Computed values

Ti6AlTlN2 [Fm-3m]
functional: PET-OMat-S (machine-learned potential)
conventional cell volume: 582.0 Å³
number of atoms in the cell: 40

V4O7 [P-1]
functional: r2SCAN+U+rVV10
conventional cell volume (Z = 2): 221.8 Å³
volume per atom: 10.08 Å³

CsRb2Na3Sb2 [R-3m]
functional: r²SCAN
conventional cell volume (hexagonal axes): 1048 Å³
number of formula units Z: 3

Gd2NCl3 [P-1]
functional: r²SCAN
conventional cell volume: 577.0 Å³
number of formula units Z: 4

Li2TiVO4 [P2/m]
functional: r2SCAN+U
conventional cell volume: 72.72 Å³
number of formula units Z: 1

LaY2In3Se6 [C2/c]
functional: PET-OMat-S (machine-learned potential)
conventional cell volume (48 atoms): 1441 Å³

PtCdPb [P-43m]
functional: SevenNet-l3i5 (machine-learned potential)
conventional cell volume: 297.9 Å³
number of formula units Z: 4
volume per atom: 24.82 Å³

half-Heusler ZrNiGe [F-43m]
functional: PBE0
conventional cell volume: 199.3 Å³
number of atoms in the cell: 12

Mg20Zn7Mn8O35 [R-3]
functional: r²SCAN
conventional cell volume (hexagonal axes): 2041 Å³
number of formula units Z: 3
volume per atom: 9.720 Å³

Mo4Cr3WMn4Al4 [P-43m]
functional: r²SCAN
remark: doubtful
conventional cell volume: 232.6 Å³
number of formula units Z: 1

NiAs2S4 [P2_1/c]
functional: r2SCAN+rVV10
conventional cell volume: 291.3 Å³
number of atoms in the cell: 14

Li2ZnTeSe [R3m]
functional: r²SCAN
conventional cell volume (hexagonal axes): 344.5 Å³
number of formula units Z: 3

ReFeRhGe [F-43m]
functional: mBEEF
remark: doubtful
conventional cell volume: 213.7 Å³
number of atoms in the cell: 16

cubic hafnium(IV) nitride [I-43d]
functional: GGA-PBEsol
conventional cell volume: 291.5 Å³
number of atoms in the cell: 28

Zn2HgTe3 [P1]
functional: r²SCAN
conventional cell volume (Z = 2): 333.7 Å³
volume per atom: 27.81 Å³

K2Mn3S4 [Pccm]
functional: r2SCAN+rVV10
conventional cell volume (Z = 2): 424.8 Å³

CdZn2O3 [P6_3mc]
functional: optB88-vdW
conventional cell volume: 161.5 Å³
number of atoms in the cell: 12
volume per atom: 13.46 Å³

Pb2Zn3S4Se [R3m]
functional: r²SCAN
conventional cell volume (hexagonal axes, Z = 3): 756.3 Å³

BiAs2PS6 [Pm]
functional: r2SCAN+D3(BJ)
conventional cell volume (Z = 2): 449.8 Å³
volume per atom: 22.49 Å³

Cd2Zn4S2TeSe3 [C2]
functional: PET-OMat-S (machine-learned potential)
conventional cell volume (Z = 2): 544.5 Å³
volume per atom: 22.69 Å³

Cu3AsS4 [Amm2]
functional: PET-OMat-S (machine-learned potential)
conventional cell volume: 301.9 Å³
number of atoms in the cell: 16

HgCd2STe2 [Cm]
functional: GGA-PBEsol
conventional cell volume (Z = 2): 371.2 Å³

Rb2LiAuH6 [I4/mmm]
functional: PET-MAD-S 1.6 (machine-learned potential)
conventional cell volume: 316.8 Å³
number of formula units Z: 2

La2CH2 [I-4m2]
functional: GGA-PBEsol
conventional cell volume (10 atoms): 251.6 Å³

L12 FePt3 [Pm-3m]
functional: revPBE
remark: not the ground state
conventional cell volume (Z = 1): 60.46 Å³
volume per atom: 15.11 Å³

Zn11SnTe8Se4 [P1]
functional: r²SCAN
conventional cell volume (24 atoms): 656.9 Å³

In2GaAlAs4 [P3m1]
functional: PET-OMat-S (machine-learned potential)
conventional cell volume (8 atoms): 212.8 Å³

CaPb2Y7Bi6Te24 [R3m]
functional: r2SCAN+rVV10
conventional cell volume (hexagonal axes): 4159 Å³
number of atoms in the cell: 120

Zr2MgIn [Pmmm]
functional: HISS
conventional cell volume (Z = 1): 87.32 Å³

Ta2N [P-31m]
functional: GGA-PBEsol
conventional cell volume: 117.9 Å³
number of atoms in the cell: 9

tantalum mononitride [P6_3mc]
functional: GGA-PBE
conventional cell volume (4 atoms): 52.56 Å³

Ni2CuSn [I4/mmm]
functional: GGA-PBEsol
conventional cell volume: 102.3 Å³
number of formula units Z: 2
volume per atom: 12.79 Å³